DFT results

Crystal	Method	Remark	Result
monoclinic Bi₂O₃(10-1)/tetragonal Ga₂AsP(001) [zincblende (100)]	r2SCAN+rVV10	-	work per unit area to separate the interface into two free surfaces 0.92 J/m²; shortest distance across the interface 1.82 Å; dipole-induced potential shift at the interface -1.31 eV
Ir(001)/Zr-terminated SrZrO₃(101)	r2SCAN+rVV10	this method failed a lab check: a work of adhesion's change between two substrates	reversible work per unit area to separate the interface into two free surfaces 1.94 J/m²; interfacial work of adhesion (bounded above by 2γ of the metal) 1.94 J/m²; wetting angle 117 degrees
Fm-3m KBr(100) on P-4m2 HgCdTe2(001) [zincblende (100)]	r2SCAN+rVV10	-	work per unit area to separate the interface into two free surfaces 0.261 J/m²; shortest distance across the interface 3.53 Å; dipole-induced potential shift at the interface -0.763 eV
Fm-3m Pt(100) on I41md NbP(103), fit 2	r2SCAN+rVV10	-	work per unit area to separate the interface into two free surfaces 4.17 J/m²; shortest distance across the interface 2.24 Å; work function of Pt minus that of NbP 0.825 eV
hexagonal Ti₃Al(0001)/tetragonal Ba₂SnO₄(001)	r2SCAN+rVV10	this method failed a lab check: work of separation	work per unit area to separate the interface into two free surfaces 1.91 J/m²
cubic ErSb(100)/tetragonal CoSn₂(101)	r2SCAN+rVV10	-	work per unit area to separate the interface into two free surfaces 0.91 J/m²; shortest distance across the interface 2.65 Å; work function of ErSb minus that of CoSn₂ -0.25 eV
cubic Pt(110)/orthorhombic Sr₂Ta₂O₇(010)	r2SCAN+rVV10	this method failed a lab check: work of separation	work per unit area to separate the interface into two free surfaces 1.40 J/m²
cubic SiC₂N₄(110)/cubic ErAuSn(110)	r2SCAN+rVV10	-	work per unit area to separate the interface into two free surfaces 1.15 J/m²; shortest distance across the interface 2.25 Å; dipole-induced potential shift at the interface 0.15 eV
cubic NiAl(110)/cubic ScNiSb(110)	r2SCAN+rVV10	this method failed a lab check: work of separation	work per unit area to separate the interface into two free surfaces 2.28 J/m²
orthorhombic Au₂O₃(100)/hexagonal WSe₂(0001)	r2SCAN+rVV10	-	work per unit area to separate the interface into two free surfaces 0.46 J/m²; shortest distance across the interface 2.88 Å; dipole-induced potential shift at the interface 1.11 eV
R-3m Sb(0001) on I-4 Ni3P(110)	r2SCAN+rVV10	-	work per unit area to separate the interface into two free surfaces 1.20 J/m²; shortest distance across the interface 2.49 Å; work function of Sb minus that of Ni₃P -0.635 eV
orthorhombic SrBi₂Ta₂O₉(100)/tetragonal BaWO₄(001)	r2SCAN+rVV10	-	work per unit area to separate the interface into two free surfaces 1.14 J/m²; shortest distance across the interface 2.48 Å; dipole-induced potential shift at the interface 1.38 eV
R-3m Bi(01-12) on P63mc AlN(11-20), fit 2	r2SCAN+rVV10	this method failed a lab check: work of separation	work per unit area to separate the interface into two free surfaces 0.530 J/m²
tetragonal Mo₂N(001)/tetragonal Ta₂B(001)	r2SCAN+rVV10	-	work per unit area to separate the interface into two free surfaces 4.68 J/m²; shortest distance across the interface 2.18 Å; work function of Mo₂N minus that of Ta₂B -1.20 eV
W(110) [Im-3m]/cubic NdMg₂(110)	r2SCAN+rVV10	-	work per unit area to separate the interface into two free surfaces 2.98 J/m²; shortest distance across the interface 2.71 Å; work function of W minus that of NdMg₂ 1.51 eV
C2/c Y2SiO5(20-1) on P4/nbm BaAl2Te4(100)	r2SCAN+rVV10	-	work per unit area to separate the interface into two free surfaces 0.51 J/m²; shortest distance across the interface 2.57 Å; dipole-induced potential shift at the interface -0.75 eV